Simulation summary

1. TlCu6S4 (I4/mmm): r²SCAN λ at the reflectance dip 450 nm, R at the reflectance dip 26 %
2. cubic ScRh₃B (#221): r²SCAN (remark: metallic, and in good metals electrons carry most of the heat) κ_el at 300 K from the Wiedemann–Franz relation 26 W/m-K, B/G 2.06, longitudinal acoustic velocity 6.32 km s⁻¹, shear-wave speed c_s 3.43 km s⁻¹, mean sound velocity v_m 3.83 km s⁻¹, θ_D 476 K, κ_ph,min 1.3 W/m-K
3. orthorhombic Hf(CN₂)₂ (#60), lanthanum-for-hafnium substitution (LaHf): the study of a defect (r2SCAN, along one configuration coordinate) FWHM of the defect emission band at 300 K 0.56 eV, defect Huang-Rhys factor S 10.8
4. monoclinic Ca₂SiO₄(0 1 0) surface (#14), outermost layer Ca, subsurface O, O, Ca and O: r²SCAN occupied surface-state energy referenced to the valence band top 0.69 eV, surface LUMO depth below the bulk conduction band minimum 1.21 eV, isotropic surface stress f (tensile positive) -0.2 N/m
5. monoclinic Sc₂Si₉B₃₆C (#8): r²SCAN effective electron mass at 25° to the [101] direction 0.74 m₀, effective electron mass in the b direction 0.80 m₀, m_e* along [101̄] 1.2 m₀
6. tetragonal Cu₂MnSiSe₄ (#121): r²SCAN electron effective mass for density of states calculations 0.35 m₀, electron effective density of states (Nc) at 300 K 5.2e+18 cm^-3, energy separation to the next conduction band of the same spin 0.64 eV, hole eff. mass 1.4 m₀, hole DOS effective mass 2.6 m₀, effective DOS N_v (T = 300 K) 1e+20 cm^-3
7. SrLa2C6 (P21/c): HSE computed minimum direct band gap 1.77 eV
8. ordered Hf₀.₅Zr₀.₅O₂ (#7), tantalum–vacancy defect pair (TaHf–VZr), an ordered alloy: HSE (remark: some electrons of Ta_Hf–v_Zr(-7) may be the host's own; Ta_Hf–v_Zr(-7) may not be converged; Ta_Hf–v_Zr can rearrange into a lower defect; some electrons of Ta_Hf(-4) may be the host's own; v_Zr can rearrange into a lower defect) pairing energy (Fermi level at the conduction band minimum, isolated defects minus complex) -1.13 eV
9. Cu2HfSe3 (C2/m), Gd on Cu's site, site 4i at 0.29 0 0.56, in the growth that favours it most: r2SCAN with HSE06 band edges charge-state 0 formation energy (E_F at the VB maximum) 2.80 eV
10. TlTbTe2 (R-3m), electrons: r2SCAN + spin-orbit coupling (remark: The undoped crystal's own electrons and holes change the coefficient by 10 μV/K or more up to 10¹⁸ per cm³ at 600 K and up to 10¹⁹ at 900 K, and the second set's often at heavier doping and lower temperature too. Those values hang on the gap, and on giving electrons and holes the same relaxation time. r2SCAN usually makes a gap too narrow. In the DFT code and without spin-orbit coupling, HSE06 gives these bands a gap of 0.94 eV) maximum S²σ/τ at 300 K 28 ×10¹⁰ W/(m K² s), maximum S²σ/τ at 600 K 54 ×10¹⁰ W/(m K² s), maximum S²σ/τ at 900 K 75 ×10¹⁰ W/(m K² s)
11. 1T-TaSe₂ (#164): r2SCAN-L density of states within about 0.2 eV of the Fermi energy 0.542 states/eV per atom, mean carrier speed at the Fermi energy 4.954 10⁵ m/s
12. orthorhombic FeCu (#67): r²SCAN density of electronic states at ε_F 0.47 per eV per atom
13. orthorhombic ordered ZnTe₀.₇₅S₀.₂₅ (#26): r2SCANh (remark: without LO-TO splitting) highest Γ-point phonon frequency 288 cm⁻¹
14. rhombohedral MgHfO₃ (#148): r²SCAN slope of E_g versus pressure -0.5 meV/GPa, computed volume deformation potential of the band gap a_V 0.07 eV, computed rate of change of the minimum vertical gap with the natural logarithm of volume 0.03 eV, bulk modulus (K) 159 GPa
15. monoclinic TlCuScS₃ (#11): r²SCAN ratio of absorption cross-section to particle volume for a small sphere suspended in water at wavelengths of 400 to 700 nm 5.4 μm²/μm³, ratio of absorption cross-section to particle volume for a small sphere suspended in water at wavelengths of 700 to 1350 nm 8.4 μm²/μm³
16. orthorhombic BaYCuSeS₂ (#63): r2SCAN + spin-orbit coupling electrical conductivity per relaxation time σ/τ of the undoped material at 900 K 0.0017 ×10¹⁸ per Ω m s